Computed values

rev-vdW-DF2 run on PbWS2Se2 [P2/m] finished: cell volume V = 138.1 Å³, number of atoms in the cell = 6
r2SCAN run on BaLa2ZnS5 [No. 140] finished: unit-cell volume (Z = 4) = 876.2 Å³
HSE06 run on CsTaN2 [No. 122] finished: cell volume V = 340.8 Å³, number of atoms in the cell = 16
PET-OMAD-S (machine-learned potential) run on NaNbS2 [No. 194] finished: conventional cell volume = 140.3 Å³, number of atoms in the cell = 8, volume per atom = 17.54 Å³
optB88-vdW run on chalcopyrite zinc germanium diphosphide [No. 122] finished: unit cell volume = 333.2 Å³, number of atoms in the cell = 16
r2SCAN run on Ba3GeTe [No. 62] finished: cell volume V = 835.2 Å³, number of formula units Z = 4, volume per atom = 41.76 Å³
r2SCAN run on Na3TaSe4 [I-42m] finished: unit cell volume (16 atoms) = 513.4 Å³
HSE06 run on nickel disilicide (NiSi2) [No. 58] finished: volume of the unit cell = 79.88 Å³, number of atoms in the cell = 6